Within r2SCAN+rVV10, CaAg2GeSe4 [I222] (remark: has imaginary modes; without LO-TO splitting) is found to have an ω_max(Γ) of 278 cm^-1.
Within r2SCAN+rVV10, Sr2PtBi2 [C2/m] is found to have an E_form of -0.88 eV per atom.